Computed values

Ba2IrSiO6 (Fm-3m) | r2SCAN | volume of the conventional unit cell (Z = 4) 474.8 Å³
Na2SrCdSb2 (Pmc21) | r2SCAN+rVV10 | unit-cell volume 348.7 Å³ | number of atoms in the cell 12
CsNa2CuSe2 (P4mm) | PBEsol | unit-cell volume (6 atoms) 182.1 Å³ | volume per atom 30.35 Å³
La2YSnN (P4/mmm) | AM05 | unit cell volume 121.7 Å³ | number of formula units Z 1
BaMnPBi (I4/mmm) | PBE | unit cell volume 440.9 Å³ | number of atoms in the cell 16
Rb7Na4CaCe4F24 (P1) | r2SCAN+U | unit cell volume 734.0 Å³ | number of atoms in the cell 40
Sc2Zn2Sn (P4/mbm) | r2SCAN | unit cell volume (Z = 2) 194.9 Å³ | volume per atom 19.49 Å³
TiNbPd14 (Cmmm) | MACE-MPA-0 (machine-learned potential) | cell volume V 493.7 Å³ | number of atoms in the cell 32
Mg2TaN3 (C2/c) | PBEsol | unit cell volume (24 atoms) 292.9 Å³ | volume per atom 12.20 Å³
In6Al2Sb3As5 (R3m) | PBEsol | unit cell volume (hexagonal axes) 1403 Å³ | number of formula units Z 3
TaSiC2 (P3m1) | PBEsol | unit cell volume 97.16 Å³ | number of atoms in the cell 8
CdGaSbTe (R3m) | r2SCAN | conventional cell volume (hexagonal axes) 382.3 Å³ | number of formula units Z 3
1T-ZrTe2 (P-3m1) | optB86b-vdW | volume of the conventional unit cell 89.22 Å³ | number of atoms in the cell 3
HfVIrAl (F-43m) | r2SCAN | conventional cell volume (16 atoms) 253.6 Å³
BaLaMnF7 (P21/c) | r2SCAN+U | unit cell volume 580.8 Å³ | number of atoms in the cell 40 | volume per atom 14.52 Å³
YZnSbTe (P3m1) | r2SCAN+rVV10 | unit cell volume 121.5 Å³ | number of atoms in the cell 4 | volume per atom 30.38 Å³
CdHgS2 (P3m1) | Stillinger-Weber (force field) | cell volume V 99.94 Å³ | number of formula units Z 1
ScZrRuCu (P4mm) | r2SCAN | cell volume V (4 atoms) 68.40 Å³
A15 Mo3Si | PBEsol | cell volume V 115.1 Å³ | number of formula units Z 2
MgS (F-43m) | PBE | conventional cell volume (8 atoms) 184.5 Å³
Ni2Co3Cu3Al8 (Amm2) | MACE-MPA-0 (machine-learned potential) | unit cell volume 390.5 Å³ | number of atoms in the cell 32 | volume per atom 12.20 Å³
ThP2 (Pnma) | r2SCAN | unit cell volume 264.1 Å³ | number of atoms in the cell 12 | volume per atom 22.01 Å³
In3TeSeS (P3m1) | PBEsol | conventional cell volume 151.3 Å³ | number of formula units Z 1
Rb2Mn3SnAs4 (C222) | r2SCAN+rVV10 | unit cell volume 513.8 Å³ | number of formula units Z 2 | volume per atom 25.69 Å³
RbCl3 (R-3m) | PET-OMAD-S (machine-learned potential) | unit cell volume (hexagonal axes) 505.5 Å³ | number of atoms in the cell 12 | volume per atom 42.12 Å³
CsLiBeCl4 (P21/m) | r2SCAN+rVV10 | unit cell volume 339.1 Å³ | number of atoms in the cell 14 | volume per atom 24.22 Å³
Rh3Ir (P63/mmc) | PBEsol | volume of the unit cell 109.4 Å³ | number of formula units Z 2
Hf6CrSn2 (P-62m) | PET-OMat-S (machine-learned potential) | volume of the conventional unit cell (9 atoms) 190.2 Å³
LiMg2Ga (Fm-3m) | r2SCAN | cell volume 288.6 Å³ | number of atoms in the cell 16
Ta2NbWCu2 (Cmmm) | optPBE-vdW | volume of the conventional unit cell 192.5 Å³ | number of formula units Z 2 | volume per atom 16.04 Å³
MnFe3PdNi3 (Imm2) | MACE-MPA-0 (machine-learned potential) | unit-cell volume (16 atoms) 195.4 Å³
HfGe3O8 (Immm) | PBEsol | unit cell volume (24 atoms) 246.3 Å³